Simulation summary

Formula; Space group; System; Functional; Remark; Result
TiSnSe2; R-3m; -; r²SCAN; -; DOS at EF with SOC 0.46 per eV per atom
TiMoNiRu5; Pmm2; -; PET-OMat-S (machine-learned potential); -; "VRH shear modulus G 114.5 GPa; aggregate Young's modulus Y (VRH) 296.8 GPa; Poisson's ratio (Voigt–Reuss–Hill average) 0.296; longitudinal wave velocity of the polycrystalline aggregate 6.119 km/s; transverse elastic wave velocity in the polycrystal 3.293 km/s; Debye temperature ΘD from the average sound velocity 455.1 K"
orthorhombic YF3 (010)/cubic BeSe (110); -; -; r2SCAN+rVV10; -; "work of separation (WoS) 0.54 J/m2; shortest film–substrate distance 1.55 Å; interface dipole Δ -1.41 eV"
polar orthorhombic hafnia; Pca21; O_i–Ti_Hf pair; PBE0; the host may rearrange around O_i(+2); E_bind (energy released on pairing) for (Ti_Hf–O_i)[2+] formed from Ti_Hf[0] + O_i[2+] 0.58 eV
Sr2CdSb2; Cmc21; (100) surface, d_slab = 9.5 Å; r2SCAN+SOC; doubtful: it includes the strain energy of another functional's geometry; surface energy γ 0.76 J/m2
BaMgAuZn2; Imm2; -; r²SCAN; -; "stiffness matrix element C44 23.0 GPa; stiffness matrix element C55 24.7 GPa; stiffness matrix element C66 10.9 GPa"
SrPtPb; P-6m2; -; WC; doubtful: it includes the strain energy of another functional's geometry; energy relative to the P213 phase -35.61 meV per atom
Sc5Ru6Sb; Immm; -; r²SCAN; -; "interband part of Im ε(ω) at a photon energy of 0.5 eV 104; interband part of Im ε(ω) at a photon energy of 0.75 eV 62; interband part of Im ε(ω) at a photon energy of 1 eV 29; interband part of Im ε(ω) at a photon energy of 1.25 eV 14; interband part of Im ε(ω) at a photon energy of 1.5 eV 8.6; interband part of Im ε(ω) at a photon energy of 2 eV 14"
Mg3ZnGa; C2/m; neutral Ga vacancy, Ga-rich; r²SCAN; -; formation energy before geometry optimization 0.82 eV
La3Mg7In4; Immm; -; r²SCAN; -; volume 26.6 Å³ per atom
LaMgPd4; F-43m; -; r²SCAN; -; "wavelength of the reflectance dip 660 nm; reflectivity at the bottom of the spectral dip 52 %"
Co2RhPt9; P4/mmm; -; r²SCAN; -; "closest Co–Pt contact distance 2.72 Å; shortest Pt–Pt distance 2.72 Å; closest Rh–Pt contact distance 2.75 Å"